Simulation summary

Formula; Space group; System; Functional; Remark; Result
Ni25Si9; P-3; -; r²SCAN; -; V/N 10.6 A^3/atom
La3AsN2; Pmmn; -; r²SCAN; -; V/N 23.3 A^3/atom
Na5AgGe2S7; C2/c; -; r²SCAN; -; energy spacing of the two uppermost valence bands 0.02 eV
Ca2Cu(PO4)2; P-1; -; r²SCAN with spin–orbit coupling; -; "μ_orb of Cu (spins ∥ [1 0.44 0.15]) 0.025 μB; μ_orb of Cu (spins ∥ [−0.72 1 −0.44]) 0.026 μB"
ordered Ge0.5Si0.5O2; Cmmm; biaxial ε∥ = -2%, (001) plane; PET-MAD-S 1.6 (machine-learned potential); -; "strain energy per atom 10.37 meV/atom; direction-averaged in-plane stress σip (positive for tension) -10.18 GPa"
SrRhOsO6; P312; -; r²SCAN; -; "AFM ordering temperature (TN) 34 K; magnetic transition temperature from mean-field theory (MFT) 48 K; TCW -4.5 K; spin-wave bandwidth 29 meV; speed of the fastest magnons 11 km s⁻¹; lowest spin-wave speed c_min 7.1 km s⁻¹"
amorphous Ge50Si14Se21Te15; -; -; r²SCAN+rVV10; a learned potential made the glass; mass density (ρ) 4.77 g/cm^3
C6H9N7O3; P-1; -; r²SCAN+rVV10; -; "2p orbital population per C atom (occupied states) 2.4; VBM-referenced center of mass of the occupied C 2p partial DOS -5.42 eV; 1s orbital population per H atom (occupied states) 0.6; VBM-referenced center of mass of the occupied H 1s partial DOS -5.40 eV; 2p orbital population per O atom (occupied states) 4.6; VBM-referenced center of mass of the occupied O 2p partial DOS -3.66 eV"
V4Ru5Ge; P4/mmm; -; r²SCAN; -; "11 component of the elastic stiffness tensor in Voigt notation 365 GPa; 12 component of the elastic stiffness tensor in Voigt notation 181 GPa; 13 component of the elastic stiffness tensor in Voigt notation 188 GPa; 33 component of the elastic stiffness tensor in Voigt notation 365 GPa; 44 component of the elastic stiffness tensor in Voigt notation 94.5 GPa; 66 component of the elastic stiffness tensor in Voigt notation 112 GPa"
SrLa2Fe6Si6; I4/mmm; -; r²SCAN; -; "Sr-4d N(EF) per eV per Sr atom 0.24; La-5d N(EF) per eV per La atom 0.41; La-4f N(EF) per eV per La atom 0.061; Fe-3d N(EF) per eV per Fe atom 0.75; Si-3p N(EF) per eV per Si atom 0.15"
Y5Al; Cmmm; -; r²SCAN; -; largest magnetic moment from the spin density integrated over an atomic sphere 0.31 μB
Ge2OF5; C2/m; negative charge carriers (e⁻); r²SCAN with spin–orbit coupling; -; "S at carrier concentration 1e+18 cm⁻³ and T = 600 K -515 μV K⁻¹; S at carrier concentration 1e+19 cm⁻³ and T = 600 K -319 μV K⁻¹; S at carrier concentration 1e+20 cm⁻³ and T = 600 K -140 μV K⁻¹"